DFT results

compound & space group & system & method & remark & result \\
\hline
La2O2Te & I4/mmm & no spin & r2SCAN & - & heat of formation -3.30 eV/atom \\
hexagonal NbB2(0001)/α-SrTa2O6(100) stack & - & - & r2SCAN+rVV10 with HSE06 band edges & this method failed a lab check: a barrier's change between two metals on one substrate & Schottky barrier height for electrons 0.593 eV; Schottky barrier height for holes 4.21 eV \\